Computed values

According to HSE06 with spin–orbit coupling, In0.6875Ga0.3125As0.75P0.25/In0.5Al0.5As on InP(001) has a conduction band offset Ec(In0.5Al0.5As) − Ec(In0.6875Ga0.3125As0.75P0.25) of 0.507 eV, a valence band offset Ev(In0.6875Ga0.3125As0.75P0.25) − Ev(In0.5Al0.5As) of 0.200 eV, a computed bandgap of In0.6875Ga0.3125As0.75P0.25 of 0.723 eV and a computed bandgap of In0.5Al0.5As of 1.43 eV.
At the r²SCAN+rVV10 level, the (010) surface plane of cesium magnesium telluride (Cs2MgTe2) (Ibam) shows an E_vac − E_VBM of 3.65 eV.